Compound & Space group & Method & E$_{hull}$ [meV/atom] & Atomization energy per atom [eV/atom] & Mass density [g/cm3] & Formation energy with SOC [eV/atom] \\
\hline
RuTl$_2$NaCl$_6$ & No. 225 & r²SCAN+rVV10 & 38 & 3.28 & 4.98 & -1.206 \\